| Compound | Symmetry | Functional | Remark | Result |
|---|---|---|---|---|
| Cs2WBr4F2 | I4/mmm | r2SCAN+U+rVV10 shifted to the HSE06 gap | - | refractive index for 589 nm light polarised normal to the c axis 1.94; index of refraction for c-polarized light (589 nm) 1.78 |
| Ba2MnRuO6 | I4/mmm | r2SCAN+U | - | average volume per atom 13.0 Å^3/atom |
| NaSbO3/AgNb0.75Ta0.25O3 interface (substrate: K0.5Na0.5NbO3(001)) | - | a dielectric-dependent hybrid+SOC | - | VBM of NaSbO3 relative to AgNb0.75Ta0.25O3 -1.33 eV; theoretical E_g(NaSbO3) 3.04 eV; theoretical E_g(AgNb0.75Ta0.25O3) 2.44 eV |
| GaTiV2O6 | R3 | r2SCAN+U | - | ratio of bulk to shear moduli (K/G) 2.80; v_l 7.74 km/s; transverse acoustic velocity 3.81 km/s; average sound velocity 4.27 km/s; Debye temperature T_D 586 K; minimum lattice thermal conductivity 1.8 W/(m·K) |
| BaMgMnF7 | P2_1/c | HSE06 | - | largest sphere-integrated Mn moment magnitude 3.24 Bohr magnetons |
| La4Ag2N | I4/mmm | r2SCAN | - | interband imaginary permittivity ε″ at 3 eV 6.5; interband imaginary permittivity ε″ at 5 eV 6.1 |
| ErV2Ga4 | I4/mmm | r2SCAN | 4f moments left out | d(log moment)/d(log volume) 2.21; bulk modulus B 103 GPa |
| Hg2Ge2P3As | C2 | r2SCAN | - | lowest zone-centre optic mode frequency (negative when imaginary) 35.12 1/cm |